With GGA-PBE, we obtain for PtAu (space group P-6m2) a volume of the unit cell (2 atoms) of 33.40 Å³.

With r²SCAN, we obtain for CrMnSrCsN₄ (space group No. 4) a volume of the unit cell of 260.2 Å³ and a number of atoms in the cell of 16.